formula; symmetry; functional; cohesive energy by the RPA [eV per atom]
FeTeTi; F-43m; the RPA on formation and cohesion (on r2SCAN's orbitals); 4.19